Computed values

At the r2SCAN+rVV10 level, the (10-10) facet of CdS (P6_3mc) (CdS-terminated, with Cd2S2 beneath) shows an E_surf of 0.7 J/m^2. At the r²SCAN level, Cu4TeSeS2 (I-4) (remark: metallic, and in good metals electrons carry most of the heat) shows a B/G ratio of 5.94, a P-wave velocity VP of 4.21 km/s, a transverse sound velocity of 1.56 km/s, a vm of 1.77 km/s, a Debye temperature of 195 K and a κph,min of 0.56 W/m·K. At the r2SCAN+rVV10 level, a LaPb3(100) [Pm-3m]/MnS(100) [Fm-3m] stack (remark: this method failed a lab check: work of separation) shows a work of interfacial separation of 0.83 J/m^2. At the r2SCAN+rVV10 with HSE06 band edges level, substitutional fluorine on the sulfur site in 2H-MoSeS (P6_3mc) shows a number of singly occupied orbitals in the +1 charge state of 0.00 and a number of singly occupied orbitals in the 0 charge state of 1. According to r2SCAN+rVV10 shifted to the HSE06 gap, SmCaKBr6 (P-31c) (remark: 4f levels left out) has a direct absorption edge (α = 1 μm⁻¹) of 5.61 eV, a calculated excess of the optical onset over the energy gap of 0.08 eV, a direct absorption edge (α = 10 μm⁻¹) of 5.71 eV, an α_direct at λ = 589 nm of 0.00 per μm and a limiting efficiency of a 0.5-micrometre-thick solar cell based on the direct absorption spectrum of 0.0 %. At the r2SCAN with spin–orbit coupling level, NaGeVSe3 (P2_1/m) shows a V orbital magnetic moment (spin quantization axis along b) of -0.016 μ_B. According to r2SCAN+U, CoRaO3 (P6_3/mmc) has a calculated lowest direct bandgap of 1.41 eV and a bandgap calculated with spin–orbit coupling (SOC) of 1.31 eV. At the HSE06 level, PbHOBr (P63mc) shows a wavenumber of the lowest-lying optical phonon at the Brillouin zone centre (negative if imaginary) of 26.99 cm-1. At the r²SCAN level, La3Ca3Ge4 (Amm2) shows an interband imaginary permittivity ε″ at 3 eV of 12 and an interband imaginary permittivity ε″ at 5 eV of 8.1. According to r²SCAN, Ti5NbGa4 (P4/mmm) has a normalized volume derivative of the magnetic moment, (V/M)(dM/dV) of 3.65 and an inverse volume compressibility of 122 GPa. According to r²SCAN, Ba2Au4In2Ga (I4/mmm) has an interband imaginary permittivity ε″ at 0.5 eV of 42, an interband imaginary permittivity ε″ at 0.75 eV of 50, an interband imaginary permittivity ε″ at 1 eV of 34, an interband imaginary permittivity ε″ at 1.25 eV of 23, an interband imaginary permittivity ε″ at 1.5 eV of 15 and an interband imaginary permittivity ε″ at 2 eV of 10. According to r²SCAN, W3NiIr4 (I4/mmm) has a nearest-neighbour Ni–Ir distance of 2.68 angstrom and a nearest-neighbour W–Ir distance of 2.68 angstrom. In the lab, GeF4 (phase not stated) shows a density of 3.148 g/cm³ (78 K). According to r2SCAN+D3(BJ), GeF4 (C2/c) has a mass per unit volume of 3.541 g/cm^3, a mean nearest-neighbour distance of 1.691 angstrom, a conventional-cell β of 116.9 ° and an average distance from the Ge site to its 4 nearest neighbors of 1.691 angstrom. At the r2SCAN+rVV10 level, C18H16CdN14O2 (P-1) shows a shear modulus G of 9.1 GPa, an elastic modulus of 24.7 GPa, a Poisson's ratio of 0.36, a mass per unit volume of 1.98 g/cm^3, an inverse volume compressibility of 23.0 GPa and an AU of 5.8. According to r²SCAN, SnAlMg6 (Amm2) has a reflectivity (450 nm) of 85 %, a reflectivity (550 nm) of 86 %, a reflectivity (633 nm) of 85 % and a reflectivity (650 nm) of 85 %. According to r²SCAN, CrScC2 (P6_3/mmc) has a scandium 3d occupation number per atom of 1.8, a mean energy of the filled scandium 3d states measured from the Fermi level of -3.37 eV, a chromium 3d occupation number per atom of 5.0, a mean energy of the filled chromium 3d states measured from the Fermi level of -3.04 eV, a carbon 2p occupation number per atom of 3.3 and a mean energy of the filled carbon 2p states measured from the Fermi level of -5.15 eV. According to r2SCAN+U, MnNiO3 (R3c) has a volume per atom of 9 Å^3/atom. According to r2SCAN+rVV10 and HSE06, Mn2CaSb2 (P-3m1) has an optical dielectric constant of 9.85, an ionic part of the relative permittivity of 3.96, a refractive index of 3.14, a birefringence δ of 0.053, a R (below Eg) of 0.267 and an electronic part of the polarisability (αel) of 23.1 Å³ per formula unit. At the r2SCAN+rVV10 with HSE06 band edges level, Na2S5(110) [Pnma] deposited on InSb(110) [F-43m] shows a VBO (Na2S5 − InSb) of -1.65 eV and a CBO (Na2S5 − InSb) of 1.04 eV. According to r2SCAN+rVV10 with HSE06 band edges, substitutional fluorine on the selenium site in β-GaSe (P6_3/mmc) (under the most favorable growth conditions for the defect) has a formation energy E_f of the defect with charge +1 for a Fermi level at the top of the valence band of 1.04 eV, a formation energy E_f of the defect with charge 0 for a Fermi level at the top of the valence band of 1.79 eV and a formation energy E_f of the defect with charge -1 for a Fermi level at the top of the valence band of 2.62 eV. According to r2SCAN with HSE06 band edges, substitutional nitrogen on the oxygen site in SnZn2O4 (Cmmm) (4g (0.25, 0, 0), in the defect's most favourable growth limit) (remark: further charges may be stable) has a midgap formation energy of 2.88 eV. At the r2SCAN with spin–orbit coupling level, valence-band holes in β-SrNH shows a 900 K Seebeck coefficient when doped to 1e+18 carriers per cubic centimeter of 760 uV/K, a 900 K Seebeck coefficient when doped to 1e+19 carriers per cubic centimeter of 562 uV/K, a 900 K Seebeck coefficient when doped to 1e+20 carriers per cubic centimeter of 367 uV/K and a 900 K Seebeck coefficient when doped to 1e+21 carriers per cubic centimeter of 190 uV/K. At the SCAN+rVV10 level, SiSb3 (R-3m) shows an E_form of 0.2 eV/atom. At the r²SCAN level, BaTaRuAs2 (I-4m2) shows an interband imaginary permittivity ε″ at 3 eV of 11 and an interband imaginary permittivity ε″ at 5 eV of 8.1.